DFT results

Calculations on Ca1 Pt1 Sb1 (space group P-6m2, No. 187) with r2SCAN yield a plasma energy of 5.07 eV, an rms electron group velocity at E_F of 7.81 ×10⁵ m/s, a product of resistivity and mean free path of 15.6 ×10⁻¹⁶ Ω m², a minimum plasma frequency of 4.47 eV, a maximum Drude plasma frequency of 5.34 eV and a product of resistivity and electron mean free path along the most favourable axis of 15.2 ×10⁻¹⁶ Ω m².
With r2SCAN+U, we obtain for Ba7Fe5Ge2O20 (space group R-3m) a plasma energy of 0.49 eV, an rms electron group velocity at E_F of 1.39 ×10⁵ m/s, a product of resistivity and mean free path of 332 ×10⁻¹⁶ Ω m², a minimum plasma frequency of 0.01 eV, a maximum Drude plasma frequency of 0.60 eV and a product of resistivity and electron mean free path along the most favourable axis of 221 ×10⁻¹⁶ Ω m².